First-principles data

CdZnTeSe (No. 25) by Stillinger-Weber (force field) => unit-cell volume 112.0 Å³, number of formula units Z 1, volume per atom 28.01 Å³
B4N3P (Cm) by PBE => unit cell volume 117.5 Å³, number of atoms in the cell 16
WBiBaKO6 (No. 216) by r2SCAN => volume of the conventional unit cell 615.0 Å³, number of formula units Z 4
B2 nickel monoaluminide by SevenNet-0 (machine-learned potential) => volume of the unit cell (Z = 1) 24.04 Å³, volume per atom 12.02 Å³
In2SbSe5 (No. 156) by r2SCAN+rVV10 => volume of the conventional unit cell 1269 Å³, number of atoms in the cell 48
SnNi5La12 (No. 71) by r2SCAN => unit cell volume (36 atoms) 1043 Å³
silver oxide (Ag2O) (No. 141) by PBE => unit cell volume 187.9 Å³, number of formula units Z 4
GeSb2S2Te2 (Imm2) by r2SCAN => unit-cell volume 402.5 Å³, number of atoms in the cell 14
ordered Mg0.5Zn0.5Lu (No. 225) by optB86b-vdW => volume of the unit cell 361.0 Å³, number of atoms in the cell 16, volume per atom 22.56 Å³
TiWPtCu (P4mm) by RPBE => unit cell volume (Z = 1) 61.11 Å³, volume per atom 15.28 Å³
PtOsCaSi2 (No. 119) by TM => unit cell volume 166.4 Å³, number of formula units Z 2
PbZrSr2O6 (No. 123) by PBEsol => conventional cell volume (10 atoms) 145.8 Å³
Ta2Si4C3Ge3 (No. 156) by rev-vdW-DF2 => unit-cell volume 174.0 Å³, number of atoms in the cell 12, volume per atom 14.50 Å³
Hg2CrF2 (P4/mbm) by r2SCAN+rVV10 => volume of the unit cell (10 atoms) 182.1 Å³, volume per atom 18.21 Å³
Ti5SnN8 (No. 166) by PBE => unit-cell volume (hexagonal axes, 42 atoms) 482.1 Å³
Ga3YN4 (No. 6) by GFN1-xTB (tight binding) (remark: doubtful: it relaxed to a cell whose proportions differ from the given one's by over 8%) => volume of the unit cell (8 atoms) 96.65 Å³